{"compound": "CaMg2P2 (calcium magnesium phosphide)", "space_group": "No. 164", "method": "r²SCAN+rVV10", "pressure derivative of the average refractive index (dn/dP) [10⁻³ per GPa]": 2.41, "largest stress-optical coefficient [per TPa]": 8.77, "max. AOFM for longitudinal acoustic waves [10⁻¹⁵ s³/kg]": 1.29, "maximum Brillouin figure of merit n⁷p²/(ρv) [10⁻⁹ m² s/kg]": 158}